compound & symmetry & functional & remark & result \\
\hline
ZnSc2O4 & Fd-3m & hybrid DFT (HSE06) & - & total moment μ_tot 0.00 μB per formula unit \\
Hf2CrN & R-3m & HSE03 & another spin order may be lower & net magnetic moment 4.29 μB per formula unit \\
FeVOF₅ & P2₁, no. 4 & DFT (PBE) & - & net moment per formula unit 4.0 μB \\
VO (vanadium(II) oxide) & P6₃/mmc, no. 194 & r2SCAN+U+rVV10 & - & total magnetic moment per formula unit 0.00 μB \\